Formula  Space group  System  Method  Result  experiment
Pd2AuSn2  No. 156  -  r2SCAN meta-GGA  energy above the ground-state hull 45 meV/atom; atomization energy per atom 3.99 eV per atom; total DOS at the Fermi energy 0.33 per eV per atom; Sommerfeld parameter γ from the bare DOS at EF 3.95 mJ/(mol K²); density 11.02 g/cm³; formation energy E_f calculated with spin–orbit coupling (SOC) -0.352 eV per atom  -
BaSrTiO4  I4mm  -  r2SCAN meta-GGA  lattice vibrational entropy at 50 K 13.3 J/(mol K); lattice vibrational entropy at 100 K 47.6 J/(mol K); lattice vibrational entropy at 200 K 115.5 J/(mol K); lattice vibrational entropy at 298 K 169.4 J/(mol K); lattice vibrational entropy at 600 K 280.0 J/(mol K); lattice vibrational entropy at 1000 K 366.1 J/(mol K)  BaSrTiO4 (phase not stated): standard entropy 191.6 J/(mol K)
Zr4RuAlC2  No. 187  under 4 GPa pressure  PBEsol+DMFT  Sommerfeld parameter γ 11.800 mJ/(mol K²)  -
La2Ni4InSi3  P-4m2  -3% uniaxial strain along [100]  PBEsol+DMFT  Sommerfeld parameter γ 17.72 mJ/(mol K²)  -